Calculated properties

With r2SCAN+rVV10, we obtain for monoclinic NiSe₂Br (No. 12) a hull distance of 97 meV per atom, an atomization energy per atom of 3.24 eV atom⁻¹, a DOS at E_F of 0.41 per eV per atom, a Sommerfeld constant without mass enhancement of 3.84 mJ/(mol K²) and a crystallographic density D_x of 5.48 g/cc.
Calculations on monoclinic CeSm₂YN₄ (No. 10) with DFT-r2SCAN yield a hull distance of 10 meV per atom, a DOS at E_F of 0.50 per eV per atom, a Sommerfeld constant without mass enhancement of 9.36 mJ/(mol K²), a crystallographic density D_x of 7.72 g/cc and a net magnetic moment excluding Sm 4f moments of 0.47 μB per formula unit.
Calculations on Mg14VGa (Amm2) with DFT-r2SCAN yield a hull distance of 67 meV per atom, an atomization energy per atom of 1.94 eV atom⁻¹, a DOS at E_F of 0.35 per eV per atom, a Sommerfeld constant without mass enhancement of 13.0 mJ/(mol K²) and a crystallographic density D_x of 2.24 g/cc.
With r2SCAN+rVV10, we obtain for SrHfBi3 (Pbcm) a hull distance of 22 meV per atom, an atomization energy per atom of 3.78 eV atom⁻¹, a DOS at E_F of 0.51 per eV per atom, a Sommerfeld constant without mass enhancement of 6.05 mJ/(mol K²), a crystallographic density D_x of 9.47 g/cc and a SOC-corrected formation energy of -0.528 eV atom⁻¹.
With DFT-r2SCAN, we obtain for tetragonal HfNi₁₅Sb₄ (No. 123) a hull distance of 35 meV per atom, an atomization energy per atom of 4.48 eV atom⁻¹, a DOS at E_F of 0.76 per eV per atom, a Sommerfeld constant without mass enhancement of 35.6 mJ/(mol K²), a crystallographic density D_x of 10.2 g/cc and a SOC-corrected formation energy of -0.165 eV atom⁻¹.
Calculations on tetragonal Pd₁₂Al₃Sb (No. 123) with DFT-r2SCAN yield a hull distance of 42 meV per atom, an atomization energy per atom of 4.46 eV atom⁻¹, a DOS at E_F of 0.64 per eV per atom, a Sommerfeld constant without mass enhancement of 24.0 mJ/(mol K²), a crystallographic density D_x of 10.28 g/cc and a SOC-corrected formation energy of -0.550 eV atom⁻¹.
With DFT-r2SCAN, we obtain for rhombohedral Sc₈GeAs₃Te₄ (No. 166) a hull distance of 24 meV per atom, an atomization energy per atom of 4.80 eV atom⁻¹, a DOS at E_F of 0.42 per eV per atom, a Sommerfeld constant without mass enhancement of 15.8 mJ/(mol K²), a crystallographic density D_x of 5.26 g/cc and a SOC-corrected formation energy of -1.433 eV atom⁻¹.
Calculations on InSe (Pmmn) with r2SCAN+rVV10 yield a hull distance of 72 meV per atom, an atomization energy per atom of 3.26 eV atom⁻¹, a DOS at E_F of 0.14 per eV per atom, a Sommerfeld constant without mass enhancement of 0.64 mJ/(mol K²) and a crystallographic density D_x of 5.87 g/cc. Experiment gives InSe (phase not stated) a density of 5.55 g/cm³.
Calculations on CaAuGa6 (P4/mmm) with DFT-r2SCAN yield a hull distance of 8 meV per atom, an atomization energy per atom of 3.16 eV atom⁻¹, a DOS at E_F of 0.27 per eV per atom, a Sommerfeld constant without mass enhancement of 5.12 mJ/(mol K²), a crystallographic density D_x of 6.98 g/cc and a SOC-corrected formation energy of -0.356 eV atom⁻¹.
With DFT-r2SCAN, we obtain for tetragonal Zr₂SnSb₂ (No. 127) a hull distance of 102 meV per atom, an atomization energy per atom of 4.50 eV atom⁻¹, a DOS at E_F of 0.50 per eV per atom, a Sommerfeld constant without mass enhancement of 5.90 mJ/(mol K²), a crystallographic density D_x of 7.52 g/cc and a SOC-corrected formation energy of -0.555 eV atom⁻¹.
Calculations on tetragonal La₂Rh₃ZnSb₄ (No. 115) with DFT-r2SCAN yield a hull distance of 69 meV per atom, an atomization energy per atom of 4.44 eV atom⁻¹, a DOS at E_F of 0.44 per eV per atom, a Sommerfeld constant without mass enhancement of 10.4 mJ/(mol K²), a crystallographic density D_x of 8.54 g/cc and a SOC-corrected formation energy of -0.854 eV atom⁻¹.
With DFT-r2SCAN, we obtain for tetragonal FeAu₄ (No. 139) a hull distance of 31 meV per atom, an atomization energy per atom of 3.64 eV atom⁻¹, a DOS at E_F of 0.42 per eV per atom, a Sommerfeld constant without mass enhancement of 5.00 mJ/(mol K²), a crystallographic density D_x of 16.88 g/cc and a SOC-corrected formation energy of 0.022 eV atom⁻¹.
With DFT-r2SCAN, we obtain for tetragonal MgRh₄ZnAl₂ (No. 123) a hull distance of 0.0 meV per atom, an atomization energy per atom of 4.89 eV atom⁻¹, a DOS at E_F of 0.26 per eV per atom, a Sommerfeld constant without mass enhancement of 4.88 mJ/(mol K²) and a crystallographic density D_x of 8.55 g/cc.
Calculations on triclinic Cu₂Ti₃V(PO₄)₆ (No. 1) with r2SCAN+U yield a hull distance of 11 meV per atom, a DOS at E_F of 0.23 per eV per atom, a Sommerfeld constant without mass enhancement of 19.4 mJ/(mol K²) and a crystallographic density D_x of 3.33 g/cc.
Calculations on monoclinic Ti₃TaPd (No. 12) with DFT-r2SCAN yield a hull distance of 74 meV per atom, an atomization energy per atom of 5.42 eV atom⁻¹, a DOS at E_F of 0.81 per eV per atom, a Sommerfeld constant without mass enhancement of 9.50 mJ/(mol K²), a crystallographic density D_x of 8.64 g/cc and a SOC-corrected formation energy of -0.204 eV atom⁻¹.
With DFT-r2SCAN, we obtain for rhombohedral MnAlCr₂Se₆ (No. 146) a hull distance of 93 meV per atom, an atomization energy per atom of 3.70 eV atom⁻¹, a DOS at E_F of 0.33 per eV per atom, a Sommerfeld constant without mass enhancement of 7.7 mJ/(mol K²) and a crystallographic density D_x of 5.35 g/cc.
Calculations on monoclinic Y₂Pd₃Cu₂ (No. 12) with DFT-r2SCAN yield a hull distance of 63 meV per atom, an atomization energy per atom of 4.67 eV atom⁻¹, a DOS at E_F of 0.41 per eV per atom, a Sommerfeld constant without mass enhancement of 6.79 mJ/(mol K²) and a crystallographic density D_x of 8.27 g/cc.
With DFT-r2SCAN, we obtain for cubic SrLa₃Fe (No. 221) a hull distance of 181 meV per atom, an atomization energy per atom of 3.47 eV atom⁻¹, a DOS at E_F of 0.61 per eV per atom, a Sommerfeld constant without mass enhancement of 7.25 mJ/(mol K²) and a crystallographic density D_x of 5.07 g/cc.
Calculations on Cu6AuGa2 (Immm) with DFT-r2SCAN yield a hull distance of 67 meV per atom, an atomization energy per atom of 3.64 eV atom⁻¹, a DOS at E_F of 0.29 per eV per atom, a Sommerfeld constant without mass enhancement of 6.12 mJ/(mol K²), a crystallographic density D_x of 9.85 g/cc and a SOC-corrected formation energy of -0.041 eV atom⁻¹.
Calculations on Ba2RhO4 (I41/acd) with DFT-r2SCAN yield a hull distance of 10 meV per atom, an atomization energy per atom of 5.13 eV atom⁻¹, a DOS at E_F of 0.39 per eV per atom, a Sommerfeld constant without mass enhancement of 6.44 mJ/(mol K²) and a crystallographic density D_x of 6.86 g/cc.
Calculations on rhombohedral Na₃Be₂F₈ (No. 166) with DFT-r2SCAN yield a hull distance of 73 meV per atom, an atomization energy per atom of 4.34 eV atom⁻¹, a DOS at E_F of 0.93 per eV per atom, a Sommerfeld constant without mass enhancement of 28.6 mJ/(mol K²) and a crystallographic density D_x of 2.79 g/cc.
Calculations on Sc3Co2In3 (Immm) with DFT-r2SCAN yield a hull distance of 49 meV per atom, an atomization energy per atom of 3.97 eV atom⁻¹, a DOS at E_F of 0.58 per eV per atom, a Sommerfeld constant without mass enhancement of 10.96 mJ/(mol K²) and a crystallographic density D_x of 6.52 g/cc.
With DFT-r2SCAN, we obtain for tetragonal Na₂BaGdF₈ (No. 119) a hull distance of 94 meV per atom, an atomization energy per atom of 4.70 eV atom⁻¹, a DOS at E_F of 0.85 per eV per atom, a Sommerfeld constant without mass enhancement of 24.0 mJ/(mol K²) and a crystallographic density D_x of 4.47 g/cc.
With DFT-r2SCAN, we obtain for Ca2Ni15Cu2 (R-3m) a hull distance of 19 meV per atom, an atomization energy per atom of 4.34 eV atom⁻¹, a DOS at E_F of 0.97 per eV per atom, a Sommerfeld constant without mass enhancement of 43.5 mJ/(mol K²) and a crystallographic density D_x of 7.65 g/cc.
Calculations on Bi4SeS2 (R-3m) with r2SCAN+rVV10 yield a hull distance of 42 meV per atom, an atomization energy per atom of 3.00 eV atom⁻¹, a DOS at E_F of 0.11 per eV per atom, a Sommerfeld constant without mass enhancement of 1.82 mJ/(mol K²), a crystallographic density D_x of 7.97 g/cc and a SOC-corrected formation energy of -0.225 eV atom⁻¹.
With DFT-r2SCAN, we obtain for tetragonal Y₂Au₄ZnAl₃ (No. 115) a hull distance of 19 meV per atom, an atomization energy per atom of 4.14 eV atom⁻¹, a DOS at E_F of 0.45 per eV per atom, a Sommerfeld constant without mass enhancement of 10.7 mJ/(mol K²), a crystallographic density D_x of 9.49 g/cc and a SOC-corrected formation energy of -0.757 eV atom⁻¹.
With DFT-r2SCAN, we obtain for Sr4AgGa (P4/mmm) a hull distance of 35 meV per atom, an atomization energy per atom of 2.38 eV atom⁻¹, a DOS at E_F of 0.54 per eV per atom, a Sommerfeld constant without mass enhancement of 7.56 mJ/(mol K²) and a crystallographic density D_x of 3.87 g/cc.
With DFT-r2SCAN, we obtain for tetragonal Hf₃Ru₂Pd (No. 123) a hull distance of 46 meV per atom, an atomization energy per atom of 6.72 eV atom⁻¹, a DOS at E_F of 0.61 per eV per atom, a Sommerfeld constant without mass enhancement of 8.64 mJ/(mol K²), a crystallographic density D_x of 13.5 g/cc and a SOC-corrected formation energy of -0.765 eV atom⁻¹.
With DFT-r2SCAN, we obtain for orthorhombic Mg₈PdSn₂ (No. 71) a hull distance of 70 meV per atom, an atomization energy per atom of 2.44 eV atom⁻¹, a DOS at E_F of 0.29 per eV per atom, a Sommerfeld constant without mass enhancement of 7.6 mJ/(mol K²), a crystallographic density D_x of 3.77 g/cc and a SOC-corrected formation energy of -0.228 eV atom⁻¹.
Calculations on Mo2Pt (I41/amd) with DFT-r2SCAN yield a hull distance of 90 meV per atom, an atomization energy per atom of 5.79 eV atom⁻¹, a DOS at E_F of 0.89 per eV per atom, a Sommerfeld constant without mass enhancement of 6.27 mJ/(mol K²), a crystallographic density D_x of 13.99 g/cc and a SOC-corrected formation energy of -0.142 eV atom⁻¹.
Calculations on orthorhombic MgAlGe (No. 62) with DFT-r2SCAN yield a hull distance of 110 meV per atom, an atomization energy per atom of 3.14 eV atom⁻¹, a DOS at E_F of 0.24 per eV per atom, a Sommerfeld constant without mass enhancement of 1.68 mJ/(mol K²) and a crystallographic density D_x of 3.73 g/cc.
Calculations on hexagonal La₆PdTe₂ (No. 189) with r2SCAN+rVV10 yield a hull distance of 13 meV per atom, an atomization energy per atom of 4.87 eV atom⁻¹, a DOS at E_F of 0.81 per eV per atom, a Sommerfeld constant without mass enhancement of 17.10 mJ/(mol K²), a crystallographic density D_x of 7.11 g/cc and a SOC-corrected formation energy of -0.998 eV atom⁻¹.